First-principles data

When Cd₃MgSe₂S₂ (space group Cmm2) is calculated with r2SCAN, the mean nearest-neighbour (NN) distance of selenium for a coordination number of 4 is 2.621 Å.